DFT results

compound  space group  functional  remark  result
Ba1 Mg2 Zn3  Cmcm, orthorhombic  DFT-r2SCAN  elastically unstable  single-crystal elastic constant C44 21.1 GPa; single-crystal elastic constant C55 -1.8 GPa; single-crystal elastic constant C66 31.7 GPa
NiCoSnF6  P312  r2SCAN+U  -  single-crystal elastic constant C11 121 GPa; single-crystal elastic constant C12 73.1 GPa; single-crystal elastic constant C13 65.8 GPa; single-crystal elastic constant C33 82.0 GPa; single-crystal elastic constant C44 32.8 GPa; single-crystal elastic constant C15 -9.5 GPa
C15H11ClO2  P-1  r2SCAN+rVV10  -  single-crystal elastic constant C44 3.8 GPa; single-crystal elastic constant C55 7.6 GPa; single-crystal elastic constant C66 4.9 GPa; single-crystal elastic constant C14 0.3 GPa; single-crystal elastic constant C15 0.5 GPa; single-crystal elastic constant C16 -0.8 GPa
Rh1 Zn15  P-6m2, hexagonal  DFT-r2SCAN  -  single-crystal elastic constant C11 163 GPa; single-crystal elastic constant C12 71.4 GPa; single-crystal elastic constant C13 78.6 GPa; single-crystal elastic constant C33 188 GPa; single-crystal elastic constant C44 54.5 GPa
Ca1 Ge2 O6 Zn1  C2/c, monoclinic  DFT-r2SCAN  -  single-crystal elastic constant C44 49.7 GPa; single-crystal elastic constant C55 39.0 GPa; single-crystal elastic constant C66 48.9 GPa; single-crystal elastic constant C15 5.1 GPa; single-crystal elastic constant C25 10.5 GPa; single-crystal elastic constant C35 20.5 GPa
Al2 Si2 Y3  Immm, orthorhombic  DFT-r2SCAN  -  single-crystal elastic constant C44 56.1 GPa; single-crystal elastic constant C55 61.9 GPa; single-crystal elastic constant C66 79.9 GPa
ZrRuPdIn  F-43m  DFT-r2SCAN  elastically unstable  single-crystal elastic constant C11 139 GPa; single-crystal elastic constant C12 187 GPa; single-crystal elastic constant C44 76.5 GPa
Cs2V2O6·H2O  Pbcm, orthorhombic  DFT-r2SCAN  -  single-crystal elastic constant C11 28.9 GPa; single-crystal elastic constant C12 17.3 GPa; single-crystal elastic constant C13 18.9 GPa; single-crystal elastic constant C22 31.1 GPa; single-crystal elastic constant C23 15.5 GPa; single-crystal elastic constant C33 48.2 GPa
Cu1 In1 S4 Sn1  Imma, orthorhombic  DFT-r2SCAN  -  single-crystal elastic constant C11 140 GPa; single-crystal elastic constant C12 37.2 GPa; single-crystal elastic constant C13 64.5 GPa; single-crystal elastic constant C22 129 GPa; single-crystal elastic constant C23 63.3 GPa; single-crystal elastic constant C33 108 GPa
As1 In3 Se3  Cm, monoclinic  r2SCAN+rVV10  -  single-crystal elastic constant C44 21.6 GPa; single-crystal elastic constant C55 14.1 GPa; single-crystal elastic constant C66 10.9 GPa; single-crystal elastic constant C15 0.3 GPa; single-crystal elastic constant C25 3.1 GPa; single-crystal elastic constant C35 -9.4 GPa
Ag1 Au3  I4/mmm, tetragonal  DFT-r2SCAN  -  single-crystal elastic constant C11 159 GPa; single-crystal elastic constant C12 131 GPa; single-crystal elastic constant C13 129 GPa; single-crystal elastic constant C33 160 GPa; single-crystal elastic constant C44 34.4 GPa; single-crystal elastic constant C66 34.9 GPa
lithium yttrium polyphosphate (LiYP4O12)  C2/c, monoclinic  DFT-r2SCAN  -  single-crystal elastic constant C11 130 GPa; single-crystal elastic constant C12 35.9 GPa; single-crystal elastic constant C13 39.0 GPa; single-crystal elastic constant C22 138 GPa; single-crystal elastic constant C23 10.9 GPa; single-crystal elastic constant C33 115 GPa